Computed values

Q: What does r2SCAN, harmonic, at constant volume give for Li$_{7}$O$_{2}$BrCl$_{2}$ (I4/mmm)?
A: The lattice specific heat at 298 K in the harmonic approximation (r2SCAN) is 250 J/(mol K).

Task: estimate the r2SCAN, harmonic, at constant volume result for Sc$_{2}$TcGe$_{2}$ (P4/mbm) (element: Tc, at: Z).
Answer: lattice specific heat at 298 K in the harmonic approximation (r2SCAN) 115.0 J/(mol K)